r2SCAN run on Al6Mn2Cr6ZrY2NdC6 (Cm) finished: average volume per atom = 13.8 Å³/atom
r2SCAN+rVV10 run on Na2Y2NpS6 (C2/m) finished: enthalpy of formation = -2.04 eV/atom
r2SCAN run on GdClF2 (Cmcm) finished: compression modulus = 74 GPa
r2SCAN run on PdRhNi2 (Pmmm) finished: reflectivity at 450 nm = 68 %, reflectivity at 550 nm = 72 %, reflectivity at 633 nm = 75 %, reflectivity at 650 nm = 75 %
r2SCAN run on CdCa3O4 (Cmmm) finished: average volume per atom = 13.5 Å³/atom
r2SCAN run on Ag3FeF7 (Cmmm) finished: average volume per atom = 14.0 Å³/atom
PBEsol run on SrMg2Se3 (Immm) finished: frequency of the lowest Γ-point optical mode (negative values denote imaginary frequencies) = 27.15 cm^-1, relative permittivity εr (electronic contribution, averaged over directions) = 6.447, polarization-averaged long-wavelength refractive index = 2.539
r2SCAN+rVV10 run on oxygen monofluoride (OF) (C2/c) finished: average volume per atom = 13.0 Å³/atom
r2SCAN+rVV10 run on KSbS2 (P2/c) finished: average volume per atom = 28.4 Å³/atom
r2SCAN with HSE06 band edges run on CuZn2AlSe4 (I-42m), N on Se's site, in the growth that favours it most (remark: further charges may be stable) finished: defect formation energy E^f for a mid-gap Fermi level = 2.28 eV
PET-MAD-S 1.6 (machine-learned potential) run on InAlN2 (Cm) finished: average volume per atom = 12.8 Å³/atom
r2SCAN+rVV10 with HSE06 band edges run on gold(111) deposited on orthorhombic perovskite-structured lanthanum gallate (120) finished: Ec − EF at the interface = 3.09 eV
r2SCAN run on Mo44B26Zn18Al12 amorphous alloy (remark: a learned potential made the glass) finished: mass density ρm = 7.67 g/cm³
r2SCAN+rVV10 run on Y8SnBi3Te4 (R-3m) finished: lightness (L*) = 66, colour parameter a* = -2, yellowness (b*) = 0.00, CIELAB chroma C* = 2
r2SCAN run on MgAu5 (C2/m) finished: magnesium electric field gradient (Vzz) = 0.15 ×10²¹ V/m², asymmetry parameter of the electric field gradient at Mg = 0.59, Mg quadrupolar coupling magnitude = 0.705 MHz, highest pure quadrupole resonance frequency of magnesium = 0.200 MHz
r2SCAN run on TiSi2 on InAs(110) finished: interface energy per unit area = 1.29 J m-2
r2SCAN+rVV10 with HSE06 band edges run on titanium dioxide (101) [I41/amd]/strontium metaantimonate (10-11) [P-31m] junction finished: band offset VBM(film) − VBM(substrate) = 0.83 eV, band offset CBM(film) − CBM(substrate) = -0.43 eV
r2SCAN run on TiSc8 (I4/mmm) finished: imaginary part of the interband dielectric function at 0.5 eV = 67, imaginary part of the interband dielectric function at 0.75 eV = 43, imaginary part of the interband dielectric function at 1 eV = 29, imaginary part of the interband dielectric function at 1.25 eV = 24, imaginary part of the interband dielectric function at 1.5 eV = 19, imaginary part of the interband dielectric function at 2 eV = 13
HSE06 run on AuBaGe (P213), substitutional In impurity at the Au site, 1 in 8 finished: substitutional energy = 0.72 eV
r2SCAN run on PtSr6Ba2 (Fm-3m) finished: ωp = 1.78 eV, root mean square (RMS) electron velocity on the Fermi surface = 3.02 ×10⁵ m/s, resistivity–mean free path product (ρλ) = 52.0 ×10⁻¹⁶ Ω m², spin polarisation of the current = 0.0 %
r2SCAN run on Pd5SrGe3 (Cmcm) finished: bandwidth of hyperbolic dispersion = 0.00 eV, mean imaginary part of the interband dielectric function from 800 to 2500 nm = 41
r2SCAN run on BaDy2O4 (Pnma), at 600 K finished: percentage ratio of third-order to harmonic forces under classical thermal sampling = 22, % of heat-carrying phonon scattering from 4ph processes = 10, percentage of κ_lat carried by phonon coherences = 18
r2SCAN + spin-orbit coupling run on LaAs2P (Pm) (remark: The undoped crystal's own electrons and holes change the coefficient by 10 μV/K or more up to 10¹⁹ per cm³ at 300 K, up to 10²⁰ at 600 K and up to 10²¹ at 900 K, and the second set's often at heavier doping and lower temperature too. Those values, of which some even have their sign reversed, hang on the overlap, and on giving electrons and holes the same relaxation time. r2SCAN can close a real gap. HSE06 gives these bands no gap) finished: undoped Seebeck coefficient along the best-conducting direction at 300 K = 4 uV/K, undoped Seebeck coefficient along the best-conducting direction at 600 K = -26 uV/K, undoped Seebeck coefficient along the best-conducting direction at 900 K = -45 uV/K, intrinsic thermopower along the second most conductive direction at 300 K = -72 uV/K, intrinsic thermopower along the second most conductive direction at 600 K = -66 uV/K, intrinsic thermopower along the second most conductive direction at 900 K = -47 uV/K
r2SCAN run on PtFe5 (Cmmm) finished: mean Bader effective charge QB of Fe = 0.25 e, mean Bader effective charge QB of Pt = -1.27 e
HSE06 run on γ-yttrium pyrosilicate, O vacancy, site 2a at 0 0 0 (remark: further charges may be stable) finished: (2+/0) level relative to the valence band maximum = 3.85 eV, (2+/0) level's depth below the conduction band minimum = 2.88 eV
r2SCAN run on Pt2PdNi (R-3m) finished: imaginary part of the interband dielectric function at 0.5 eV = 74, imaginary part of the interband dielectric function at 0.75 eV = 80, imaginary part of the interband dielectric function at 1 eV = 60, imaginary part of the interband dielectric function at 1.25 eV = 34, imaginary part of the interband dielectric function at 1.5 eV = 27, imaginary part of the interband dielectric function at 2 eV = 21
r2SCAN run on Co2ThSi2 (I4/mmm) finished: local magnetic moment on Th = -0.04 μB, local magnetic moment on Co = 0.82 μB
r2SCAN run on Ag3Cu4 (I4/mmm) finished: unscreened plasma energy of the conduction electrons = 8.65 eV, minimum unscreened plasma energy over polarizations = 8.14 eV, localised surface plasmon Q factor (−ε1/ε2) for 633 nm light = 2.6, solar absorptance at zero transmittance = 16 %, visible transmittance T_vis at a film thickness of 10 nm = 45 %, bandwidth of hyperbolic dispersion = 0.00 eV
r2SCAN run on AlFeIr2 (P4/mmm) finished: iridium 5d occupation number per atom = 8.2, DOS-weighted average of E − EF over occupied Ir 5d states = -3.98 eV, iron 3d occupation number per atom = 6.4, DOS-weighted average of E − EF over occupied Fe 3d states = -4.44 eV, aluminum 3p occupation number per atom = 2.3, DOS-weighted average of E − EF over occupied Al 3p states = -5.43 eV
r2SCAN run on Ga3Zn3CuPd2 (P-62m) finished: calculated bandgap = 0.00 eV
HSE06 run on CaLaAgTe3 (P21/m), Ca on La's site finished: (0/-) level relative to the valence band maximum = 0.03 eV, (0/-) level's depth below the conduction band minimum = 1.22 eV
HSE06 run on K3LaAs2O8(10-1) surface (P21), outermost layer O, subsurface KO2, from the bulk band edges finished: surface ionisation energy = 6.95 eV